RuPS [P21/c] | GW (G0W0 from r2SCAN) | theoretical band gap: 1.0 eV
Sn4CuCoSr2 [Amm2] | r²SCAN | electrons per atom (filled shells, Sn 5p): 3.2 | band centre from the Fermi level (filled shells, Sn 5p): -2.53 eV
K2EuWO8P [Ibca] | r²SCAN | field gradient Vzz (K): -2.83 ×10²¹ V/m² | field gradient's asymmetry (K): 0.47 | quadrupole coupling size (K): 4.13 MHz | highest NQR line (K): 2.14 MHz | field gradient Vzz (W): 7.53 ×10²¹ V/m² | field gradient's asymmetry (W): 0.89
YCs2BiSeS3 [Pm] | r²SCAN | lowest optical phonon at the zone centre (negative if imaginary): 29.42 cm⁻¹ | mean electronic relative permittivity: 5.734 | long-wavelength refractive index (mean over directions): 2.395
InCaRb2Br5 [Cmc21] | r2SCAN+rVV10 | nearest neighbours (Ca–Br): 2.82 Å | nearest neighbours (In–Br): 3.03 Å | nearest neighbours (Rb–Br): 3.32 Å
InCuLa2Se5 [Pnma] | r²SCAN | field gradient Vzz (Cu): 2.25 ×10²¹ V/m² | field gradient's asymmetry (Cu): 0.58 | quadrupole coupling size (Cu): 12.0 MHz | highest NQR line (Cu): 6.32 MHz | field gradient Vzz (In): 3.29 ×10²¹ V/m² | field gradient's asymmetry (In): 0.22
Pd4V2ScSb4 [I-42m], double counting: fixed, bands: pbesol, kelvin: 600 | PBEsol+DMFT at 600 K with a fixed double counting | magnetic ions' share of the states at the poorer edge of the gap by DMFT, taken as 0 if there is no gap or a wide band sets it: 0.00 %
Mg2ZrPt3 [P-3m1] | r²SCAN | permittivity at 633 nm (ε1): -8.4 | permittivity at 633 nm (ε2): 8.8
AlCuTi4 [P4/mmm], +1.5% (110) biaxial strain | LDA | density of states within about 0.2 eV of the Fermi level: 0.959 states/eV per atom
PtPd2P4S2 [P21/c] | r2SCAN+rVV10 | energy of formation: -0.6 eV per atom
C20H22N2NiO10S2 [P-1] | r2SCAN+rVV10 | mean electron mass: 4.80 electron masses
Ni2Si [P4/nmm] | HSE06 (remark: doubtful: it includes the strain energy of another functional's geometry) | energy of formation: -0.5 eV per atom [experimental value: Ni2Si (anti-PbCl2 type, low-temperature form, Pnma): formation enthalpy -132 kJ/mol (298 K)]
HoAsO4 [I41/amd], N on O's site, in the growth that favours it most | r2SCAN with HSE06 band edges | formation energy with Fermi level at valence band top (charge +2): 1.08 eV | formation energy with Fermi level at valence band top (charge +1): 1.99 eV | formation energy with Fermi level at valence band top (charge 0): 3.51 eV | formation energy with Fermi level at valence band top (charge -1): 6.45 eV
CuAuF5 [C2/c] | r2SCAN+rVV10 | vibrational free energy (50 K): 52 meV/atom | vibrational free energy (100 K): 48 meV/atom | vibrational free energy (200 K): 34 meV/atom | vibrational free energy (298 K): 10 meV/atom | vibrational free energy (600 K): -99 meV/atom | vibrational free energy (1000 K): -302 meV/atom
AlInZnTe2Se2 [P1] | r2SCAN+rVV10 | electron density of states mass: 0.28 m_e | effective density of conduction states at 300 K: 3.7e+18 per cm³ | distance to the next conduction band: 0.61 eV | hole mass: 0.44 m_e | hole density of states mass: 0.83 m_e | effective density of valence states at 300 K: 1.9e+19 per cm³
ScTe5(041) [Cmcm] | r²SCAN | surface energy: 0.1 J/m²